At the MACE-MPA-0+D3(BJ) (machine-learned potential) level, rhombohedral Ga2TeSe (space group R3m, #160) shows a cell volume (hexagonal axes) of 323.5 Å³ and a number of formula units Z of 3.
According to PBEsol, BaZnO2 (space group P3121) has a unit-cell volume (Z = 3) of 198.1 Å³ and a volume per atom of 16.50 Å³.
At the PBE level, rhombohedral ordered In1.5Ga0.5Se3 (space group R3, #146) shows a cell volume (hexagonal axes, 30 atoms) of 766.4 Å³ and a volume per atom of 25.55 Å³.
At the HSE06 level, MoNb2Si3Ge3 (space group C2) shows a unit cell volume (Z = 2) of 266.2 Å³.